DFT results

compound	space group	method	result
La₃Rh₉SiB₅	P6̄2m, hexagonal	LDA	cell volume V 245.2 Å³; number of formula units Z 1
rhombohedral KNbO₃	-	PW91	cell volume V (hexagonal axes) 198.9 Å³; number of formula units Z 3; volume per atom 13.26 Å³
BeHgS₂	Pna2₁, orthorhombic	HSE06	cell volume V 306.4 Å³; number of formula units Z 4
Ti₂NbPd	Cmmm, orthorhombic	OFR2	cell volume V 128.9 Å³; number of atoms in the cell 8
Co₃Ni₃Pt₂	R3m, rhombohedral	PET-OMat-S (machine-learned potential)	cell volume V (hexagonal axes, Z = 3) 296.2 Å³
ZrGeTeSe3	Cmc21	r2SCAN+rVV10	cell volume V (Z = 4) 621.1 Å³
YZr₂Ta₃W₄	P4/mmm, tetragonal	r2SCAN	cell volume V (Z = 1) 197.5 Å³
ScAlO₃	Cc, monoclinic	PBE	cell volume V (Z = 4) 295.1 Å³